Calculated properties

1. CH4BaN6O4 (P-1): r2SCAN+rVV10 field gradient Vzz (Ba) 6.60 ×10²¹ V/m², field gradient's asymmetry (Ba) 0.28, quadrupole coupling size (Ba) 37.7 MHz, highest NQR line (Ba) 19.1 MHz, field gradient Vzz (C) 0.88 ×10²¹ V/m², field gradient's asymmetry (C) 0.81
2. Al12Si (Im-3), (532) surface: DFT (r2SCAN) surface energy 0.93 J/m²
3. trigonal BaSc6Se9 (No. 162): DFT (r2SCAN) net moment 0.00 μB per atom
4. trigonal La2STeH2 (No. 164): WC calculated smallest direct gap 1.668 eV
5. cubic Ca4P6N12S (No. 217), at T = 600 K: DFT (r2SCAN) lattice thermal conductivity 2.6 W/(m K), isotopically pure lattice thermal conductivity 2.6 W/(m K), lattice thermal conductivity in 100 nm grains 2.4 W/(m K), lattice thermal diffusivity 1.0 mm²/s, isochoric heat capacity 2.48 MJ/(m³ K), heat capacity weighted anharmonic linewidth percent of frequency 3.7
6. rhombohedral LaFe (No. 166): r2SCAN+rVV10 permittivity at 633 nm (ε1) -1.8, permittivity at 633 nm (ε2) 22
7. orthorhombic Pd3Pt3Cu2 (No. 47): DFT (r2SCAN) elastic constant (C44) 85.2 GPa, elastic constant (C55) 100 GPa, elastic constant (C66) 76.6 GPa
8. tetragonal ordered Mg0.5Hg0.5SnAs2 (No. 82), Cd-for-As substitution: a hydrogen-like model (on r2SCAN+rVV10's band mass) (remark: a hydrogen-like estimate) defect's donor level by DD-RSH-CAM, below the conduction-band bottom 0.00 eV
9. monoclinic Ir4Mn (No. 12), under 2 GPa pressure: PBEsol+SOC density of states within about 0.4 eV of the Fermi level 0.958 states/eV per atom, largest spin moment on one atom 2.168 μB, largest orbital moment on one atom, in size 0.092 μB
10. monoclinic Na5AgGe2S7 (No. 15): DFT (r2SCAN) mean electron mass 0.41 electron masses
11. monoclinic Ag2HgSiTe2Se2 (No. 5): r2SCAN+rVV10 gap slope with pressure 180 meV/GPa, calculated gap slope with log volume -6.13 eV, calculated least direct gap slope with log volume -6.13 eV, hydrostatic bulk modulus 34.2 GPa
12. a-SiCN:H (24 at.% Si, 31 at.% C, 28 at.% N and 17 at.% H, mass density 2.571 g cm⁻³): r2SCAN+rVV10 (remark: a learned potential made the glass; this method failed its lab check; its conductivities tend to be low) Allen-Feldman thermal conductivity (600 K) 1.45 W/(m K)
13. cubic Sc2RuNi (No. 225): DFT (LDA) elastic constant C44 63.53 GPa, Poisson's ratio (Hill average) 0.322, longitudinal speed of sound in a polycrystal 5.824 km/s, transverse speed of sound in a polycrystal 2.982 km/s, elastic Debye temperature 403.3 K
14. scheelite-type CaMoO4 (I41/a), S substituting for O, 1 in 16: DFT (r2SCAN) substitution energy 3.66 eV
15. monoclinic Ga2Al2N3P (No. 8), +1% uniaxial deformation along [001]: optB88-vdW density of states within about 0.2 eV of the Fermi level 0.034 states/eV per atom
16. monoclinic MoRuGe4 (No. 11), (010) face, 5.2-Å-thick slab: DFT (r2SCAN) surface energy 1.38 J/m²
17. BaNb7O9(001)/platinum diphosphide (100) Schottky contact: r2SCAN+rVV10 with HSE06 band edges (remark: this method failed a lab check: a barrier's change between two metals on one substrate) electron barrier 0.92 eV, hole barrier 0.84 eV
18. trigonal MgIn4S7 (No. 164): r2SCAN+rVV10 hole mass (in the ab plane) 3.2 m_e, hole mass (along c) 0.37 m_e
19. monoclinic KLiMgBr4 (No. 11): r2SCAN+rVV10 field gradient Vzz (K) -1.01 ×10²¹ V/m², field gradient's asymmetry (K) 0.17, quadrupole coupling size (K) 1.48 MHz, highest NQR line (K) 0.743 MHz, field gradient Vzz (Li) -0.06 ×10²¹ V/m², field gradient's asymmetry (Li) 0.25
20. monoclinic Sr8Mn2FeN8 (No. 12), (100) face, Sr-terminated, with N and Sr beneath: DFT (r2SCAN) work function 2.55 eV
21. a-Ti14.8Ge10.6Ta6.8O67.8: r2SCAN+rVV10 (remark: a learned potential made the glass) harmonic heat capacity (500 K) 0.573 J/(g K), harmonic heat capacity (600 K) 0.597 J/(g K)
22. rhombohedral V3Cr3Ge2 (No. 155), (10-10) face, 9.4-Å-thick slab: DFT (PBEsol) mean distance to the nearest neighbour 2.302 Å, distance between the film's outermost nuclei 8.128 Å, shortest distance between two atoms 2.088 Å
23. cubic Mn2CoAl (No. 216): DFT (r2SCAN) states at the Fermi level 0.22 per eV per atom
24. baddeleyite-type hafnium oxide, complex formed by an Al-for-Hf substitution and an Y-for-Hf substitution: hybrid DFT (HSE06) (remark: the host may rearrange around Al_Hf–Y_Hf(0)) net spin moment (charge 0) 0 μB